DFT results

| Compound | Symmetry | Theory | Remark | Result |
|---|---|---|---|---|
| La3TaV2O12 | No. 15 | r2SCAN meta-GGA | - | unit cell volume 987.8 Å³; number of formula units Z 4 |
| rock-salt dipotassium disulfide | - | GGA-PBEsol | - | unit cell volume 252.1 Å³; number of atoms in the cell 8; volume per atom 31.52 Å³ |
| TiSiO4 | I41/a | r2SCAN meta-GGA | - | unit cell volume (24 atoms) 212.6 Å³; volume per atom 8.859 Å³ |
| BaGaPbH | No. 156 | GGA-PBE | - | unit cell volume (Z = 1) 103.3 Å³ |
| Pt5CoAl6 | No. 65 | GGA-PBE | - | unit cell volume (24 atoms) 344.5 Å³; volume per atom 14.36 Å³ |
| sodium hexafluoroaluminate (Na3AlF6) | No. 148 | r2SCAN+rVV10 | - | unit cell volume (hexagonal axes, 60 atoms) 736.8 Å³ |
| MnFe2 | Fmmm | MEAM (force field) | - | unit cell volume 142.7 Å³; number of atoms in the cell 12 |
| Mg2SnCdSe4 | No. 12 | PET-MAD-S 1.6 (machine-learned potential) | - | unit cell volume (16 atoms) 365.7 Å³ |
| Hf3Rh2AuAl3 | No. 189 | SevenNet-0 (machine-learned potential) | doubtful: it relaxed to a cell whose proportions differ from the given one's by over 8% | unit cell volume 156.0 Å³; number of atoms in the cell 9; volume per atom 17.33 Å³ |
| Nb4CrOsB4 | No. 83 | r2SCAN+rVV10 | - | unit cell volume 115.8 Å³; number of formula units Z 1 |
| TiMoAl4 | No. 38 | GGA-PBEsol | - | unit cell volume (12 atoms) 181.9 Å³; volume per atom 15.16 Å³ |
| NaAuTeSe2 | No. 15 | PBEsol+D3 | doubtful: it relaxed to a cell whose proportions differ from the given one's by over 8% | unit cell volume 492.0 Å³; number of atoms in the cell 20 |
| PdCuAl2 | No. 123 | HSE06 hybrid DFT | - | unit cell volume (Z = 1) 54.91 Å³ |
| insizwaite (platinum dibismuthide) | - | r2SCAN+rVV10 | - | unit cell volume 305.4 Å³; number of atoms in the cell 12 |
| YSn2TaN4 | I-42m | r2SCAN+rVV10 | - | unit cell volume (16 atoms) 241.6 Å³ |
| B2 thorium monoarsenide | - | r2SCAN+D4 | - | unit cell volume 48.14 Å³; number of atoms in the cell 2 |